{"formula": "Ba5Pt2O9", "sg": "No. 150", "case": "at 300 K", "xc": "DFT-r2SCAN", "phonon frequency below which 50% of the heat is carried [cm^-1]": 35, "phonon frequency below which 90% of the heat is carried [cm^-1]": 148}
{"formula": "Ca3Au2In3", "sg": "No. 189", "xc": "DFT-r2SCAN", "N(EF) with SOC [per eV per atom]": 0.41}
{"formula": "CuHg2AlS4", "sg": "No. 121", "xc": "PET-OMAD-S (machine-learned potential)", "V/N [A^3/atom]": 21.4}
{"formula": "Cd2InSbO6", "sg": "R3", "xc": "DFT-PBEsol", "harmonic mean of the directional hole effective masses [m0]": 2.244}
{"formula": "Au(111) on Zr-ended ZrB2(0001) (aluminium diboride structure)", "xc": "r2SCAN+rVV10", "ideal work of separation [J/m²]": 3.95, "θc [°]": 0, "interfacial distance [Å]": 2.45}
{"formula": "V2PdGa", "sg": "No. 123", "xc": "DFT-HSE06", "D(E) averaged from about 0.2 eV below to about 0.2 eV above EF [states/eV per atom]": 0.735, "⟨vF⟩ [10⁵ m/s]": 4.084}
{"formula": "Sm4InS2(130) surface", "sg": "No. 63", "xc": "r2SCAN+rVV10", "vacuum work function [eV]": 3.17}
{"formula": "Hf2Ta2C3", "sg": "C2/m", "xc": "Ziman's formula (on r2SCAN's electron-phonon coupling, with PBEsol's spin-orbit correction)", "(1/ρ)(dρ/dT) of the phonon-limited resistivity at 300 K in r2SCAN with any SOC correction [% per K]": 0.437}
{"formula": "VFeRuZn", "sg": "No. 216", "xc": "DFT-r2SCAN", "real permittivity ε′ at 633 nm": 3.7, "imaginary permittivity ε″ at 633 nm": 34}
{"formula": "germanium(II) selenide (GeSe)", "sg": "No. 63", "experimental value": "GeSe (Pnma): refractive index = 4.25 (at 589 nm)", "xc": "r2SCAN+rVV10 shifted to the HSE06 gap", "long-wavelength index of refraction": 4.99, "high-frequency dielectric constant": 24.9, "refractive index n (λ = 589 nm)": 7.22, "Δn(λ → ∞)": 2.176, "birefringence (λ = 589 nm)": 4.697, "direct-transition absorption onset at α = 1 × 10⁴ cm⁻¹ [eV]": 1.18}
{"formula": "xenotime YPO4", "sg": "I41/amd", "case": "holes", "xc": "HSE06+SOC", "thermopower at 300 K for a doping level of 1e+18 cm⁻³ [uV/K]": 667, "thermopower at 300 K for a doping level of 1e+19 cm⁻³ [uV/K]": 469, "thermopower at 300 K for a doping level of 1e+20 cm⁻³ [uV/K]": 276, "thermopower at 300 K for a doping level of 1e+21 cm⁻³ [uV/K]": 126}
{"formula": "BaBi2Ga2O7", "sg": "R32", "xc": "DFT-HSE06", "heat of formation [eV per atom]": -1.83}
{"formula": "strontium orthogermanate (Sr2GeO4)", "sg": "No. 14", "xc": "DFT-PBEsol", "calculated energy band gap [eV]": 3.69}
{"formula": "LaTe/4H-SiC(0001) interface", "xc": "r2SCAN with HSE06 band edges", "remark": "this method failed its lab check", "φBn [eV]": 1.34, "φBp [eV]": 1.80}
{"formula": "CaB2C2", "sg": "No. 140", "xc": "DFT-r2SCAN", "position of the strongest Raman peak [cm^-1]": 898, "Raman peak area percent (strongest line)": 78, "Raman efficiency of the strongest peak [×10⁻⁹ per cm per sr]": 20000, "Raman scattering efficiency dS/dΩ summed over all modes [×10⁻⁹ per cm per sr]": 26000, "directionally averaged high-frequency permittivity": 12.24}
{"formula": "TiTaRu2", "sg": "P4/mmm", "xc": "DFT-r2SCAN", "bulk modulus K [GPa]": 247}